Calculated properties

UTa4C2N3 in R-3m, rhombohedral by r2SCAN meta-GGA (remark: the magnetic order is undecided) -> total spin moment 0.00 μB/formula unit
rock-salt mercuric oxide by DFT (PBE) -> magnetic moment per formula unit 0.00 μB
MnAu2Zn in Fm-3m by DFT-LDA -> total magnetic moment 3.87 μB per formula unit
Au2(SeO3)2(SeO4) in Cmc2_1, orthorhombic by HSE06+D3 -> net magnetic moment 0.00 μB/formula unit
FeTiN2 in R3m, rhombohedral by r2SCAN meta-GGA -> magnetic moment 0.00 μB per formula unit
HoSnBi in Cmcm, orthorhombic by r²SCAN+rVV10 (remark: 4f moments left out) -> total magnetic moment per formula unit 0.00 μB
cobalt chromite in F-43m, cubic by r2SCAN meta-GGA (remark: another spin order may be lower) -> net magnetic moment 6.00 μB/formula unit
InAlO3 in R3m, rhombohedral by r2SCAN meta-GGA -> total spin moment 0.00 μB/formula unit
La3MoO6 in R-3 by optB88-vdW (remark: not the ground state) -> total spin moment per formula unit 2.00 μB
LiCaSeI in P63mc by r2SCAN meta-GGA -> magnetic moment 0.00 μB per formula unit
Mn2CuNiIn8 in P422, tetragonal by DFT (PBEsol) -> magnetic moment 0.14 μB per formula unit
W3MnB4 in Pmm2, orthorhombic by r2SCAN meta-GGA -> magnetic moment per formula unit 2.68 μB
SrVO3 in P-3m1 by r2SCAN meta-GGA (remark: the magnetic order is undecided) -> net magnetic moment 1.0 μB per formula unit
hafnium diselenide in P-3m1, trigonal by HSE06+D3 -> net moment 0.00 μB/formula unit
La7PmBi7IO32 in P1, triclinic by DFT (PBEsol) (remark: 4f moments left out) -> magnetic moment per formula unit 0.00 μB
Sn4GeSi3 in P-43m, cubic by r2SCAN meta-GGA -> net magnetic moment 0.00 μB per formula unit
HfFeSb in F-43m by r2SCAN meta-GGA -> magnetic moment per formula unit 1.00 μB
Na4CuAgSb2 in C2/m by r²SCAN+rVV10 -> total spin moment per formula unit 0.00 μB
V4GeSn3 in P-43m, cubic by mBEEF (remark: not the ground state) -> net magnetic moment per formula unit 12.40 μB
Ga2TeS2 in I4_1md, tetragonal by r²SCAN+rVV10 -> magnetic moment per formula unit 0.00 μB
Co2Cu5 in C2/m, monoclinic by vdW-DF-cx (remark: another spin order may be lower) -> total magnetic moment 2.96 μB/formula unit
Sr4Y2(Se2)(P2Se6)Se4 in P2_1, monoclinic by r2SCAN meta-GGA -> net moment 0.00 μB/formula unit
CdMnSe2 in Pmm2, orthorhombic by r2SCAN meta-GGA (remark: not the ground state) -> total magnetic moment 5.0 μB per formula unit
Li2W2CN2 in P63/mmc by r2SCAN meta-GGA -> net moment per formula unit 0.00 μB